Simulation summary

DFT (r2SCAN) gives La3PdPt2In3 [No. 189] an ω_p of 3.43 eV, an rms band velocity at the Fermi level of 3.51 ×10⁵ m/s, an electrical resistivity times electron MFP of 17.4 ×10⁻¹⁶ Ω m², a minimum plasma energy ħω_p of 2.94 eV, a Drude plasma energy (maximum over directions) of 4.24 eV and a ρ × λ (best axis) of 10.8 ×10⁻¹⁶ Ω m².
DFT (r2SCAN) gives Ni2RhZn3 [No. 65] a V/N of 12.2 Å³/atom.
r²SCAN+rVV10 gives a (0 0 1)-oriented surface of CaScBi [No. 139] a surface formation energy of 0.55 J/m^2.
DFT (r2SCAN) gives CaTiSi2O7 [No. 5] a V_zz(Ca) of 6.22 ×10²¹ V/m², a quadrupole asymmetry parameter for calcium of 0.57, a modulus of the calcium nuclear quadrupole coupling e²Qq/h of 6.14 MHz, a highest-frequency Ca NQR line of 1.27 MHz, a V_zz(Ti) of -3.43 ×10²¹ V/m² and a quadrupole asymmetry parameter for titanium of 0.18.